Computed values

r2SCAN with HSE06 band edges run on Ca2P2S6 in P21/c, V_{P} finished: no. of unpaired e⁻ (charge +1) = 0.00, no. of unpaired e⁻ (charge -1) = 0.00, no. of unpaired e⁻ (charge -2) = 1, no. of unpaired e⁻ (charge -3) = 0.00